DFT results

single-layer GaSe contacted by Td-WTe<sub>2</sub>; r2SCAN+rVV10; work per unit area to rigidly separate the interface: 0.228 J/m2; interlayer spacing at the contact: 3.55 Å; work function Φ of the contact: 4.43 eV; vacuum-level shift ΔE<sub>vac</sub> upon sheet adsorption: 0.0120 eV
KAgP<sub>2</sub>O<sub>6</sub> in P2<sub>1</sub>/c, No. 14; r²SCAN; enthalpy of formation: -2.08 eV per atom
MgAl<sub>2</sub>SiN<sub>4</sub> in I-42m, No. 121, beryllium incorporated on the aluminum sublattice, in the growth that favours it most; r2SCAN with HSE06 band edges (remark: further charges may be stable); defect formation energy with E<sub>F</sub> halfway between the VBM and CBM: 1.58 eV
Yb<sub>2</sub>MgS<sub>4</sub> in Fd-3m, No. 227; r2SCAN shifted to the HSE06 gap; n<sub>∞</sub>: 2.61; clamped-ion dielectric permittivity ε(∞): 6.81; refractive index at a wavelength of 589 nm: 3.37; direct optical absorption onset E<sub>onset</sub> at 1 μm⁻¹: 2.29 eV; calculated onset energy in excess of the band gap E<sub>g</sub>: 0.05 eV; direct optical absorption onset E<sub>onset</sub> at 10 μm⁻¹: 2.40 eV
TaMo<sub>3</sub>Ga<sub>2</sub>C<sub>2</sub> in P3m1, No. 156; r²SCAN; density ρ: 9.72 g/cm3; energy above the convex hull of competing phases: 69 meV atom⁻¹; E<sub>coh</sub> per atom: 5.95 eV per atom; DOS at the Fermi level: 0.53 per eV per atom
Be contact on CdSe (10-10); r²SCAN; interfacial energy σ: 1.28 J/m2
Fe<sub>2</sub>H<sub>2</sub>Br<sub>7</sub> in P1, No. 1; r2SCAN+U+rVV10; formation energy relative to the convex hull: 97 meV atom⁻¹; density ρ: 3.74 g/cm3
CaPdO3 in P63mc; AM05 (remark: doubtful); average electron effective mass: 3.68 mₑ
half-Heusler YNiSb, antimony vacancy defect, in the growth that favours it most; r2SCAN with HSE06 band edges; defect formation energy with E<sub>F</sub> halfway between the VBM and CBM: 2.94 eV
FeNi<sub>7</sub> in P-6m2, No. 187; PBEsol+DMFT; maximum long-time d-shell magnetic moment in the paramagnetic phase: 2.577 Bohr magnetons; maximum short-time (τ = 0) d-shell moment: 2.796 Bohr magnetons
Cu<sub>2</sub>Ge<sub>3</sub>O<sub>8</sub> in C2/m, No. 12, at 300 K; r²SCAN; 3rd-order/2nd-order force ratio in percent for thermal displacements with classical statistics: 13; percentage of the inverse lifetime of heat-carrying phonons due to four-phonon collisions: 4; percentage of lattice thermal conductivity from wave-like tunnelling: 4
Y4ZnSn3 in Pmm2; r²SCAN; magnetization: 0.023 T; spin polarization of the density of states at the Fermi level: -2 %
Cs<sub>2</sub>Se<sub>2</sub>S in Cmc2<sub>1</sub>, No. 36; r2SCAN+rVV10; energy separation ΔE to the next valence band: 0.00 eV
CsRbAgP in P2<sub>1</sub>/m, No. 11; r2SCAN+rVV10 shifted to the HSE06 gap; n<sub>∞</sub>: 2.52; clamped-ion dielectric permittivity ε(∞): 6.34; refractive index at a wavelength of 589 nm: 3.09; zero-frequency electronic birefringence Δn(0): 0.331; Δn at 589 nm: 0.994; direct optical absorption onset E<sub>onset</sub> at 1 μm⁻¹: 1.87 eV
Zn2HgBeTe4 in R3m, No. 160; GGA-PBEsol; atomic volume: 28.0 Å³/atom
KCeGaS<sub>4</sub> in P2<sub>1</sub>/m, No. 11; HSE; calculated band-gap energy: 1.26 eV
Na<sub>3</sub>SbO<sub>3</sub> in I-43m, No. 217, chlorine incorporated on the oxygen sublattice; r2SCAN with HSE06 band edges; E<sub>ZPL</sub> (electron capture, initial charge +1): 2.21 eV; structural relaxation energy after a defect of charge +1 captures an electron: 0.81 eV; average phonon energy for electron capture in charge state +1: 42 meV; lower bound on the Huang–Rhys factor S for electron capture in charge state +1: 19.6; classical barrier height E<sub>b</sub> for radiationless electron capture at defect charge +1: 0.60 eV; photoluminescence peak energy for radiative recombination of a conduction-band electron with the defect in charge state +1: 1.39 eV
α-copper(II) nitrate; r2SCAN+U; enthalpy of formation: -0.47 eV per atom [expt.: Cu(NO3)2 (phase not stated): formation enthalpy -303 kJ/mol (298 K)]
24R-silicon carbide, nickel incorporated on the silicon sublattice; the study of a defect (r2SCAN, along one configuration coordinate); defect luminescence FWHM at 300 K: 0.39 eV; defect Huang-Rhys factor S: 3.0
Cu4Te2SeS in I-42m; r2SCAN+rVV10; B<sub>0</sub>: 77 GPa
Tl<sub>2</sub>AgCuBr<sub>5</sub> in Cmc2<sub>1</sub>, No. 36; r2SCAN+U+rVV10; Fermi-level density of states: 0.54 per eV per atom
CsAsSe<sub>2</sub> in C2/c, No. 15; r²SCAN; enthalpy of formation: -0.76 eV per atom
ZnGa<sub>3</sub>Al<sub>12</sub> in P4/mmm, No. 123; r²SCAN; volume-specific absorption cross-section σ<sub>abs</sub>/V of a small sphere in H₂O (400–700 nm): 2.4 μm²/μm³; volume-specific absorption cross-section σ<sub>abs</sub>/V of a small sphere in H₂O (700–1350 nm): 1.0 μm²/μm³
V<sub>3</sub>MoB<sub>4</sub> in Pmm2, No. 25; r²SCAN; volume-specific absorption cross-section σ<sub>abs</sub>/V of a small sphere in H₂O (400–700 nm): 13 μm²/μm³; volume-specific absorption cross-section σ<sub>abs</sub>/V of a small sphere in H₂O (700–1350 nm): 4.5 μm²/μm³